CaTiRhAgBi<sub>3</sub> (space group Pmm2) by r²SCAN → unit cell volume 345.8 Å³, number of atoms in the cell 14
SnGe3Te4 (space group R3m) by PET-OMat-S (machine-learned potential) → volume of the conventional unit cell (hexagonal axes) 718.6 Å³, number of formula units Z 3